Computed values

tetragonal ordered Sn0.8Ge0.2Se in I4, tetragonal by r²SCAN+SOC (remark: The undoped crystal's own electrons and holes change the coefficient by 10 μV/K or more up to 10¹⁹ per cm³ at 600 K and up to 10²⁰ at 900 K, and the second set's often at heavier doping and lower temperature too. Those values hang on the gap, and on giving electrons and holes the same relaxation time. r2SCAN usually makes a gap too narrow. HSE06 gives these bands a gap of 0.34 eV) -> S_undoped(300 K) with DOS scattering -10 μV K⁻¹, S_undoped(600 K) with DOS scattering -51 μV K⁻¹, S_undoped(900 K) with DOS scattering -45 μV K⁻¹